tetragonal CaGe<sub>2</sub>MgRu<sub>2</sub> (No. 99) by r2SCAN => colour CIELAB (L*) 74, colour CIELAB (a*) 0.00, colour CIELAB (b*) 5, colour CIELAB (C*) 5
tetragonal Ga<sub>2</sub>Pt<sub>2</sub>Sr (No. 139) by r2SCAN => colour CIELAB (L*) 83, colour CIELAB (a*) 2, colour CIELAB (b*) 14, colour CIELAB (C*) 14
monoclinic MoTa (No. 11) by r2SCAN => colour CIELAB (L*) 80, colour CIELAB (a*) 1, colour CIELAB (b*) 1, colour CIELAB (C*) 2
orthorhombic As<sub>4</sub>Ba<sub>3</sub>Pt<sub>4</sub> (No. 71) by r2SCAN => colour CIELAB (L*) 72, colour CIELAB (a*) -1, colour CIELAB (b*) 12, colour CIELAB (C*) 12
hexagonal AlCo<sub>2</sub>La (No. 194) by r2SCAN => colour CIELAB (L*) 78, colour CIELAB (a*) 3, colour CIELAB (b*) 8, colour CIELAB (C*) 8
monoclinic P<sub>2</sub>SSc<sub>6</sub> (No. 14) by r2SCAN => colour CIELAB (L*) 67, colour CIELAB (a*) 1, colour CIELAB (b*) 4, colour CIELAB (C*) 5
Mg3Si2 (C2/c) by r2SCAN => colour CIELAB (L*) 82, colour CIELAB (a*) -2, colour CIELAB (b*) -4, colour CIELAB (C*) 5
tetragonal Al<sub>3</sub>La<sub>12</sub>Mg (No. 123) by r2SCAN => colour CIELAB (L*) 87, colour CIELAB (a*) -1, colour CIELAB (b*) 3, colour CIELAB (C*) 3
Pd9AuTe2 (P4/mmm) by r2SCAN => colour CIELAB (L*) 84, colour CIELAB (a*) 1, colour CIELAB (b*) 3, colour CIELAB (C*) 3
orthorhombic PdSn<sub>2</sub>Sr (No. 63) by r2SCAN => colour CIELAB (L*) 73, colour CIELAB (a*) 4, colour CIELAB (b*) 2, colour CIELAB (C*) 5
tetragonal Nb<sub>2</sub>W (No. 139) by r2SCAN => colour CIELAB (L*) 80, colour CIELAB (a*) 1, colour CIELAB (b*) 1, colour CIELAB (C*) 2
MoCo2B4 (Immm) by r2SCAN => colour CIELAB (L*) 79, colour CIELAB (a*) 0.00, colour CIELAB (b*) 7, colour CIELAB (C*) 7